Calculated properties

DFT-r2SCAN run on Gd2BiO2 (I4/mmm), dilute Cu solute (remark: it replaces Bi; with a chemical potential of -1.4 eV for the replaced atom) finished: heat of solution from its element = 0.64 eV
DFT-r2SCAN run on ZrRhSn (#190), single copper impurity atom (remark: it replaces Rh; with a chemical potential of -1.32 eV for the replaced atom) finished: heat of solution from its element = 0.05 eV